{"formula": "tetragonal In3P2As", "sg": "I-4m2", "xc": "GGA-PBEsol", "volume of the unit cell [Å³]": 315.8, "number of atoms in the cell": 12, "volume per atom [Å³]": 26.31}
{"formula": "Mn2SeTe", "sg": "P-6m2", "xc": "PET-OMat-S (machine-learned potential)", "volume of the unit cell (4 atoms) [Å³]": 84.85}
{"formula": "CrPdFe3Ni", "sg": "R3m", "xc": "GGA-PBEsol", "remark": "doubtful: the cells may be in different spin or electronic states, so their differences needn't come from the stated change", "volume of the unit cell (hexagonal axes) [Å³]": 213.8, "number of atoms in the cell": 18}
{"formula": "Mg3Zr2", "sg": "R-3m", "xc": "HISS", "volume of the unit cell (hexagonal axes, 15 atoms) [Å³]": 354.9, "volume per atom [Å³]": 23.66}
{"formula": "orthorhombic TiGa2Sn2", "sg": "Pmmn", "xc": "r²SCAN", "volume of the unit cell [Å³]": 1698, "number of atoms in the cell": 80}
{"formula": "tetragonal CuAgZnSiTe4", "sg": "I-4", "xc": "GGA-PBEsol", "volume of the unit cell [Å³]": 439.5, "number of atoms in the cell": 16, "volume per atom [Å³]": 27.47}
{"formula": "tetragonal Cd4Cu", "sg": "I4/mmm", "xc": "GGA-PBEsol", "volume of the unit cell [Å³]": 186.2, "number of atoms in the cell": 10}
{"formula": "trigonal AgSnSb", "sg": "P3m1", "xc": "vdW-DF2", "volume of the unit cell [Å³]": 90.64, "number of formula units Z": 1}
{"formula": "tetragonal Li2MgGa2", "sg": "I4_1/amd", "xc": "GGA-PBE", "volume of the unit cell (Z = 4) [Å³]": 378.6}
{"formula": "Ir2VSn", "sg": "I4/mmm", "xc": "r²SCAN", "volume of the unit cell [Å³]": 122.8, "number of atoms in the cell": 8}
{"formula": "vacancy-ordered double perovskite Rb2SnBr6", "xc": "PET-MAD-S 1.6 (machine-learned potential)", "volume of the unit cell (Z = 4) [Å³]": 1233, "volume per atom [Å³]": 34.26}
{"formula": "monoclinic Na5WSbSe8", "sg": "C2", "xc": "r²SCAN", "volume of the unit cell (Z = 4) [Å³]": 1721}
{"formula": "triclinic Ba3Bi2RuO9", "sg": "P-1", "xc": "r2SCAN+rVV10", "volume of the unit cell (30 atoms) [Å³]": 465.0, "volume per atom [Å³]": 15.50}
{"formula": "BaSrLa2Zn4Si4", "sg": "C2/m", "xc": "r²SCAN", "volume of the unit cell [Å³]": 574.7, "number of formula units Z": 2}
{"formula": "NiAs-type PtPb", "xc": "r²SCAN", "volume of the unit cell (4 atoms) [Å³]": 89.28}
{"formula": "hexagonal LiO", "sg": "P6_3/mmc", "xc": "r2SCAN+rVV10", "volume of the unit cell [Å³]": 62.58, "number of atoms in the cell": 8}